Calculated properties

## Cs3Mn4O36P12 (Cm)
r²SCAN+U results
electrons per atom (filled shells, O 2p): 4.8
band centre from the valence band top (filled shells, O 2p): -4.51 eV

## AsNSrZn2 (Cmcm)
r²SCAN shifted to the HSE06 gap results
calculated onset above band gap: 0.16 eV
onset of direct absorption at 10 per μm: 1.51 eV
direct absorption at 589 nm: 30 per μm
efficiency of an ideal solar cell 0.5 μm thick by direct absorption: 19.7 %

## SrCa2Ag4 (Immm)
r²SCAN results
resistivity times mean free path along worst axis: 26.7 ×10⁻¹⁶ Ω m²

## calcium sulfite (P2_1/c)
PBEsol results
mean distance from the S site to its 3 nearest neighbours: 1.543 Å

## PuRb3S8Y3 (R-3m)
r²SCAN+rVV10 results
sizes of spin moments (with spin-orbit coupling, Pu): 3.80 μB
net spin moment (with spin-orbit coupling): 3.85 μB per formula unit

## CS14 (R-3m), at p = 6 GPa
PBEsol+D3(BJ) results
lowest optical phonon at the zone centre (negative if imaginary): 35.92 cm⁻¹

## Y4Ir7Si6 (Im-3m)
r²SCAN results
plasma frequency: 2.61 eV
rms Fermi velocity: 3.40 ×10⁵ m/s
resistivity times mean free path: 26.0 ×10⁻¹⁶ Ω m²

## rhombohedral barium titanate, Ti self-interstitial (Ti_{i})
HSE06 results
zero phonon line (hole capture at charge +3): 2.23 eV
relaxation energy (hole capture at charge +3): 0.84 eV
emission peak if radiative (hole capture at charge +3): 1.39 eV
emission width at 300 K (hole capture at charge +3): 0.59 eV

## LaMg4Ni (Pmma)
r²SCAN results
net moment: 0.00 μB/atom

## B2 ruthenium monosilicide, dilute B-on-Si substitution (B_{Si})
r²SCAN results
remark: with a chemical potential of -1.3 eV for the replaced atom
heat of solution from its element: 0.28 eV

## PtTa2 (Fmmm)
r²SCAN results
colour CIELAB (L*): 80
colour CIELAB (a*): -1
colour CIELAB (b*): 0.00
colour CIELAB (C*): 1

## Y2RhCu (Fm-3m)
r²SCAN results
mean Bader charge (Y): 1.57 e
mean Bader charge (Rh): -2.00 e
mean Bader charge (Cu): -1.14 e